First-principles data

We ran r2SCAN+rVV10 on PtSeS [P3m1, trigonal] (for T = 300 K) and found that its κ-weighted median phonon group velocity for transport along the least conductive direction is 0.83 km/s and its median τ of heat-carrying phonons along the direction of lowest κ is 57 ps.
We ran r2SCAN on barium bismuth oxyborate (BaBiBO₄) [P2₁/m, monoclinic] (for T = 600 K) and found that its median velocity of phonons carrying heat along the best-conducting direction is 1.7 km/s and its κ-weighted median phonon lifetime for transport along the most conductive direction is 2.4 ps.
When tetradymite-type Bi2Te2Se [R-3m] (at 300 K) is calculated with r2SCAN+rVV10, the median velocity of phonons carrying heat along the best-conducting direction is 1.1 km/s and the κ-weighted median phonon lifetime for transport along the most conductive direction is 24 ps.
We ran r2SCAN+U on alpha-manganese tetrafluoride (for T = 300 K) and found that its median velocity of phonons carrying heat along the best-conducting direction is 2.0 km/s and its κ-weighted median phonon lifetime for transport along the most conductive direction is 8.6 ps.
We ran r2SCAN on AuInS [P2₁/c, monoclinic] (for T = 300 K) and found that its κ-weighted median phonon group velocity for transport along the least conductive direction is 0.96 km/s and its median τ of heat-carrying phonons along the direction of lowest κ is 100 ps.
We ran r2SCAN+rVV10 on PtGeS3 [C2/m] (at 300 K) and found that its κ-weighted median phonon group velocity for transport along the least conductive direction is 0.91 km/s and its median τ of heat-carrying phonons along the direction of lowest κ is 30 ps.
We ran r2SCAN on PrBi₂O₄I [P4/mmm, tetragonal] (for T = 300 K) and found that its median velocity of phonons carrying heat along the best-conducting direction is 1.6 km/s and its κ-weighted median phonon lifetime for transport along the most conductive direction is 10 ps.
When Ga2S3 [Imm2] (at 600 K) is calculated with r2SCAN, the median velocity of phonons carrying heat along the best-conducting direction is 2.2 km/s and the κ-weighted median phonon lifetime for transport along the most conductive direction is 9.3 ps.
When Y2TeSe2 [Immm] (at 600 K) is calculated with r2SCAN+rVV10, the median velocity of phonons carrying heat along the best-conducting direction is 2.2 km/s and the κ-weighted median phonon lifetime for transport along the most conductive direction is 2.4 ps.
We ran r2SCAN+rVV10 on AuSeO₄ [P1̄, triclinic] (for T = 300 K) and found that its median group velocity of heat-carrying phonons is 1.7 km/s.
When Li₄SrN₂ [I4₁/amd, tetragonal] (for T = 600 K) is calculated with r2SCAN, the κ-weighted median phonon group velocity for transport along the least conductive direction is 3.0 km/s and the median τ of heat-carrying phonons along the direction of lowest κ is 8.4 ps.
We ran r2SCAN+rVV10 on tungsten ditelluride (WTe₂) [R3m, rhombohedral] (for T = 300 K) and found that its κ-weighted median phonon group velocity for transport along the least conductive direction is 0.95 km/s and its median τ of heat-carrying phonons along the direction of lowest κ is 150 ps.
When Nb3SeBr7 [P3m1] (at 600 K) is calculated with r2SCAN+rVV10, the κ-weighted median phonon group velocity for transport along the least conductive direction is 1.2 km/s and the median τ of heat-carrying phonons along the direction of lowest κ is 14 ps.
When InSbSe [Pm, monoclinic] (for T = 600 K) is calculated with r2SCAN+rVV10, the κ-weighted median phonon group velocity for transport along the least conductive direction is 0.79 km/s and the median τ of heat-carrying phonons along the direction of lowest κ is 17 ps.
When PtGeS₄ [C2/m, monoclinic] (for T = 300 K) is calculated with r2SCAN+rVV10, the κ-weighted median phonon group velocity for transport along the least conductive direction is 1.5 km/s and the median τ of heat-carrying phonons along the direction of lowest κ is 100 ps.
When KAlH₄P₄O₁₄ [P1̄, triclinic] (for T = 300 K) is calculated with r2SCAN+rVV10, the median velocity of phonons carrying heat along the best-conducting direction is 2.2 km/s.